Calculations on GaAl2As3 [#119] with LDA yield a cell volume of 268.4 Å³ and a number of atoms in the cell of 12.
Calculations on AlSb (aluminum antimonide) [#136] with PBEsol yield a conventional cell volume (Z = 4) of 245.6 Å³.
Calculations on W2V2CN3 [#25] with PBEsol yield a volume of the conventional unit cell of 74.96 Å³ and a number of formula units Z of 1.
Calculations on Cu2CoSc5 [#55] with r2SCAN yield a unit cell volume of 294.7 Å³ and a number of atoms in the cell of 16.
With r2SCAN, we obtain for TaTiAlO6 [#102] a volume of the conventional unit cell (Z = 2) of 185.6 Å³ and a volume per atom of 10.31 Å³.
With r2SCAN+SOC, we obtain for Ta3In [P4/mmm] a conventional cell volume (4 atoms) of 74.76 Å³.
With r2SCAN, we obtain for Al2BaGe4 [#139] a unit-cell volume of 347.8 Å³, a number of formula units Z of 2 and a volume per atom of 24.84 Å³.
With r2SCAN+U, we obtain for NpRb2O2F4 [#12] a unit cell volume of 321.7 Å³ and a number of formula units Z of 2.
Calculations on MoNiCs2Se4 [#70] with r2SCAN+rVV10 yield a unit-cell volume of 1997 Å³ and a number of formula units Z of 8.
With WC, we obtain for Pb4NaB3N6 [#229] a cell volume of 431.4 Å³ and a number of atoms in the cell of 28.
With WC, we obtain for CaO2 (calcium peroxide) [#15] a unit cell volume of 145.9 Å³ and a number of atoms in the cell of 12.
With r2SCAN, we obtain for Co3Fe14Y2 [#166] a unit-cell volume (hexagonal axes) of 775.2 Å³ and a number of formula units Z of 3.
Calculations on Al3InP2As2 [#8] with PET-OMAD-S (machine-learned potential) yield a conventional cell volume of 364.8 Å³ and a number of formula units Z of 2.
Calculations on otavite (cadmium carbonate) [#167] with r2SCAN yield a volume of the unit cell (hexagonal axes) of 345.0 Å³, a number of formula units Z of 6 and a volume per atom of 11.50 Å³.
Calculations on CaPdAl3 [P21/m] with r2SCAN yield a unit cell volume of 193.1 Å³ and a number of formula units Z of 2.
With PBEsol, we obtain for SnTiBa2O6 [#225] a cell volume (40 atoms) of 529.3 Å³.
With r2SCAN, we obtain for CdLaScO4 [I4mm] a unit-cell volume (Z = 2) of 203.6 Å³.
Calculations on Mn5N3 [#139] with r2SCAN yield a cell volume V (16 atoms) of 173.3 Å³ and a volume per atom of 10.83 Å³.
With r2SCAN+rVV10, we obtain for GaInTe2 [#123] a unit cell volume of 110.2 Å³, a number of atoms in the cell of 4 and a volume per atom of 27.54 Å³.
With r2SCAN, we obtain for Ti2Fe3Ge [P63/mmc] a volume of the unit cell of 160.9 Å³ and a number of atoms in the cell of 12.
Calculations on Li9MgCo2O3 [P-3m1] with PBEsol yield a unit cell volume (Z = 1) of 179.2 Å³ and a volume per atom of 11.95 Å³.
With r2SCAN+rVV10, we obtain for AlNbSb [#129] a cell volume (6 atoms) of 117.0 Å³.
Calculations on ZnFeMnW [#216] with r2SCAN (remark: doubtful) yield a cell volume V of 218.3 Å³ and a number of atoms in the cell of 16.
Calculations on UCeO5 [#15] with r2SCAN yield a volume of the unit cell (28 atoms) of 449.7 Å³.
Calculations on GaAlAg2S4 [#82] with PET-MAD-S 1.6+D3(BJ) (machine-learned potential) yield a unit cell volume of 336.2 Å³ and a number of atoms in the cell of 16.
Calculations on Ir3YSi2 [#191] with HSE06 yield a cell volume V of 95.96 Å³ and a number of atoms in the cell of 6.
With rev-vdW-DF2, we obtain for PtTiSe4 [#164] a unit-cell volume of 129.1 Å³, a number of atoms in the cell of 6 and a volume per atom of 21.52 Å³.
With r2SCAN+rVV10, we obtain for ZrO5Cl2 [#100] a volume of the conventional unit cell (Z = 2) of 279.8 Å³.
Calculations on BaGaAl [Cm] with r2SCAN yield a cell volume (12 atoms) of 336.5 Å³.
Calculations on MgPmRbBr6 [#163] with r2SCAN+rVV10 yield a unit cell volume of 649.1 Å³ and a number of formula units Z of 2.
Calculations on Zn2MgTe3 [#9] with r2SCAN yield a conventional cell volume (Z = 4) of 725.4 Å³ and a volume per atom of 30.23 Å³.
With PBEsol, we obtain for Be5S4Te [I-4m2] a unit cell volume of 312.5 Å³, a number of formula units Z of 2 and a volume per atom of 15.62 Å³.